Simulation summary

HSE06 run on osmium ruthenium selenide (OsRu₃Se₈) in R3̄ finished: calculated bandgap energy = 1.00 eV
SevenNet-0 (machine-learned potential) run on Sc6AsS5 in C2/m, (010) surface, 16.5 Å film finished: γ_surf = 0.87 J m⁻²